Computed values

When Cs2RbPaSe4 (space group P2/m) (at 300 K) is calculated with r2SCAN+rVV10, the lattice thermal conductivity κ$_L$ is 0.69 W/(m K), the lattice contribution to thermal conductivity in the isotopically pure limit is 0.69 W/(m K), the polycrystalline lattice thermal conductivity (100 nm grain size) is 0.62 W/(m K), the phononic thermal diffusivity is 0.62 mm²/s, the C$_V$/V is 1.10 MJ/(m³ K) and the C$_v$-weighted anharmonic phonon linewidth as % of frequency is 6.4.